First-principles data

- vanadium disilicide (VSi2) [Fm-3m]: HSE06 hybrid DFT density of states within about 0.2 eV of the Fermi level 0.513 states/eV per atom, mean Fermi velocity 6.152 10⁵ m/s
- BaGe [Cmcm]: r2SCAN meta-GGA interband ε2 (0.5 eV) 15, interband ε2 (0.75 eV) 19, interband ε2 (1 eV) 9.1, interband ε2 (1.25 eV) 7.0, interband ε2 (1.5 eV) 6.6, interband ε2 (2 eV) 12
- Sb2F7 [P21/m]: r2SCAN+rVV10 shear modulus 13 GPa, Young's modulus 33 GPa
- Ba2Y2Bi2S [I4/mmm]: r2SCAN+rVV10 field gradient Vzz (Ba) -6.68 ×10²¹ V/m², field gradient's asymmetry (Ba) 0.00, quadrupole coupling size (Ba) 38.1 MHz, highest NQR line (Ba) 19.1 MHz, field gradient Vzz (Y) -12.5 ×10²¹ V/m², field gradient's asymmetry (Y) 0.44